DFT results

MnGaAl(001) slab [P4_2/mmc], half a plane of Mn termination above GaAl / r2SCAN / surface formation energy 1.7 J m⁻²
Rb3AuSn4(100) slab [Pmmn], slab thickness = 10.6 Å / r2SCAN / surface ionization potential 3.0 eV
Tl2Ra3O5Cl2 [I4/mmm] / r2SCAN / compression modulus 65 GPa
YSbO4 [P2_1/c] / r2SCAN / net magnetization 0.0 μ_B/atom
Pb(100) (Fm-3m) deposited on MgCN2(01-12) (R-3m) / r²SCAN+rVV10 (remark: this method failed a lab check: work of separation) / separation work 0.346 J m⁻²
Cu3Zn2Ga [P3m1] / r2SCAN / crystallographic density D_x 8.44 g/cm3 / energy relative to competing phases 26 meV per atom / cohesive energy (E_coh) 3.01 eV per atom
wurtzite-stannite Cu2CdGeS4, +0.8% uniaxial strain parallel to [001] / HSE06 / calculated direct band gap 1.767 eV / strain-induced change in total energy 0.357 meV per atom / axial stress under uniaxial loading (tensile positive) 0.890 GPa; vs expt.: unstrained Cu2CdGeS4 (orthorhombic, Pmn21): band gap = 2.05 eV
C3H8S2 [P2_1/c] / r²SCAN+D4 / V/N 10 Å³/atom
Li2TeI6 [P-31m] / rVV10 / V/N 35 Å³/atom
SrAu2As4 [Fddd] / r²SCAN+rVV10 / reflectance (λ = 450 nm) 47 % / reflectance (λ = 550 nm) 45 % / reflectance (λ = 633 nm) 42 % / reflectance (λ = 650 nm) 42 %
Zr2Pt3Al5 [Cmc21] / r2SCAN / resistivity–mean free path product along the worst axis 73.4 ×10⁻¹⁶ Ω m²
LaScAu4In2 [R-3m] / r2SCAN / real part of the dielectric constant at a wavelength of 633 nm -11 / imaginary part of the dielectric constant at a wavelength of 633 nm 13
MgCd3SeTe3 [P3m1], [11-20] axis strained by +1.5%, remaining dimensions unchanged / PET-MAD-S 1.6 (machine-learned potential) (remark: without LO-TO splitting) / highest phonon wavenumber at q = 0 (without LO–TO splitting) 264 cm^-1
MgPtZn [P-62m] / r2SCAN / formation energy per atom -0.7 eV per atom
InSbS [C2/m], Cl on S's site / DD-RSH-CAM (remark: further charges may be stable) / E(+/-) - E_VBM 1.27 eV
In2AlN3 [P3m1], 15 GPa / PBEsol / lowest ω_opt(Γ) (< 0 if imaginary) 55.19 cm^-1 / average lattice thermal conductivity at 300 K 62.18 W/m·K / lattice contribution to the thermal conductivity normal to the c axis at 300 K 72.06 W/m·K / lattice thermal conductivity κ_L along c at 300 K 42.42 W/m·K / average κ_L at 300 K (isotopically pure) 62.52 W/m·K
Sr2Co2ScN3 [Cmcm] / r2SCAN (remark: the magnetic order is undecided) / net magnetization 0.0 μ_B/atom
Na2AgPdCl6 [P1] / r2SCAN / formation energy per atom -1.2 eV per atom
CaP4O11(010) slab [P2_1/c], O termination above O, O, O, P and P / r2SCAN / energy of filled surface states above the top of the valence band 1.15 eV / isotropic part of the surface stress tensor (positive for tension) 0.1 N/m
Ti4C3P [R-3m] / r2SCAN / resistivity–mean free path product along the worst axis 252 ×10⁻¹⁶ Ω m²
SrIr [P6_3/mmc] / r²SCAN+rVV10 / interband imaginary permittivity ε″ at 3 eV 8.2 / interband imaginary permittivity ε″ at 5 eV 4.8
CrRhAs2 [Pmc2_1] / r²SCAN + SOC / magnetic polarization J (spin only) 0.45 T
MgZn2S2Te [Imm2] / PBEsol / lowest ω_opt(Γ) (< 0 if imaginary) 52.02 cm^-1
Sr4InO5 [I4] / r2SCAN / compression modulus 90 GPa
sinoite (Si2N2O), H_i-F_O pair / r2SCAN (remark: the host may rearrange around F_O–H_i(0)) / binding energy of the complex (positive means attraction) for F_O^+ + H_i^- → (F_O-H_i)^0 2.84 eV
Nb3Pt(110) (Pm-3n) deposited on Ca2Al2O5(010) (Ima2) / r²SCAN+rVV10 / shortest distance across the interface 2.09 Å / interface dipole 1.11 eV
AcFeSbO6 [P-31c] / r²SCAN+U shifted to the HSE06 gap / refractive index at 589 nm (E ⊥ c) 2.27 / refractive index at 589 nm for light polarized along c 2.09
Pt2HfGa [P63/mmc] / r2SCAN / free-carrier plasma energy without interband screening 4.42 eV / lowest principal unscreened plasma frequency 2.59 eV / first (lowest) plasmon energy 14.54 eV / solar absorptance at zero transmittance 52 % / luminous transmittance T_lum for a 10 nm thin film 40 % / spectral width of the hyperbolic regime 0.20 eV
face-centered cubic Co(110) slab, half a plane of Co termination above Co / r2SCAN / work function φ 4.6 eV; vs expt.: Co (fcc, Fm-3m): work function = 5 eV
Sc2RuCo [P4/mmm] / r2SCAN / D(E) averaged from about 0.2 eV below to about 0.2 eV above E_F 0.422 states/eV per atom / average Fermi velocity 5.823 10⁵ m/s / shear modulus (VRH average) 67.53 GPa / polycrystalline Young's modulus (Hill) 174.4 GPa / c11 260.0 GPa / c12 75.64 GPa
PdHf2O5 [P2_1/c] / r2SCAN / V/N 12 Å³/atom
Nb2VSi6 [C222] / r2SCAN / compression modulus 183 GPa